Simulation summary

At the r²SCAN+rVV10 level, monoclinic Na2U3S8 (C2/m) shows a net magnetic moment μ of 0.15 μB/atom.
At the r²SCAN+SOC level, rhombohedral Mg2Cd5Se7 (R3m) (remark: doubtful: it includes the strain energy of another functional's geometry) shows a formation energy per atom of -0.96 eV atom⁻¹.
At the WC level, orthorhombic Mg2Zn3S4Se (Imm2) (remark: doubtful) shows a hole effective mass m_h* harmonically averaged over directions of 0.502 m_e.
According to r²SCAN+rVV10, InPSeS3 (P1) (at 600 K) has a lattice thermal conductivity κ_L of 1.4 W/mK, an isotopically pure κ_ph of 1.4 W/mK, a phonon thermal conductivity for a grain size of 100 nm of 1.1 W/mK, a lattice thermal diffusivity α_L of 0.88 mm²/s, a C_V per unit volume of 1.60 MJ/(m³ K) and a heat-capacity-weighted phonon–phonon linewidth in per cent of frequency of 3.3.
At the DFT (r2SCAN) level, tetragonal Ti2Cu2In (P4/mbm) shows an electronic DOS at the Fermi energy of 0.25 per eV per atom.
According to rev-vdW-DF2, SiBiSe3 (R-3) has a computed lowest direct bandgap of 0.591 eV.
At the DFT (r2SCAN) level, Ti2Fe3Pt4 (C2/m) shows a volume per atom of 14.3 Å^3/atom.
According to BEEF-vdW, orthorhombic Cd5BeS4Se2 (Pmm2) has a hole effective mass m_h* harmonically averaged over directions of 0.321 m_e.